Computed values

Compound & Space group & Case & Theory & Remark & Surface energy σ [J/m²] \\
\hline
Cs₃C₈(0001) surface & R-3m, no. 166 & - & r²SCAN+rVV10 & - & 0.29 \\
Nb₂MoGe₆(001) surface & C222, no. 21 & film 6.7 angstroms in thickness & hybrid DFT (HSE06) & doubtful: it includes the strain energy of another functional's geometry & 1.95 \\
Ba5Pd4S & P42/mmc & (001) surface & DFT (PBEsol) & - & 0.29 \\
TaNbCrRu(110) surface & P4mm, no. 99 & film 8.7 angstroms in thickness & DFT (r2SCAN) & doubtful: the cells may be in different spin or electronic states, so their differences needn't come from the stated change & 2.95 \\
CsRb₂TlAt₄(10-11) surface & R-3m, no. 166 & - & r²SCAN+rVV10 & - & 0.26 \\
Tl₁₀Sr₁₂O₁₇(0001) surface & P-3m1, no. 164 & - & DFT (r2SCAN) & - & 0.07 \\
Ag₈Al₇MoF₃₂(001) surface & P-1, no. 2 & - & DFT (r2SCAN) & - & 0.39 \\
Pt₆AlSn(211) surface & Fm-3m, no. 225 & - & DFT (r2SCAN) & - & 1.80 \\
K2NiF4-type Sr₂ZrO₄(101) surface & - & - & DFT (r2SCAN) & - & 1.00 \\
Ge₂SiSe₆(103) surface & I-42d, no. 122 & - & r²SCAN+rVV10 & - & 0.57 \\
Ag₂MgSiTe₄(001) surface & I-42m, no. 121 & - & DFT (r2SCAN) & may be polar & 0.74 \\
Ta₂Ge(100) surface & Pnma, no. 62 & film 13.6 angstroms in thickness & r²SCAN+SOC & doubtful: it includes the strain energy of another functional's geometry & 3.14 \\
TaMnAl(021) surface & Cmcm, no. 63 & - & DFT (r2SCAN) & - & 2.50 \\
Ra₂SrPtO₆(110) surface & Fm-3m, no. 225 & film 6.1 angstroms in thickness & PET-MAD-S 1.6 (machine-learned potential) & - & 1.13 \\
Cr₂FeAl(110) surface & F-43m, no. 216 & film 4.0 angstroms in thickness & DFT (r2SCAN) & doubtful & 1.78 \\
CaMgGe & Pnma & (100) surface, 7.4 Å film & optB86b-vdW & doubtful: it includes the strain energy of another functional's geometry & 0.98 \\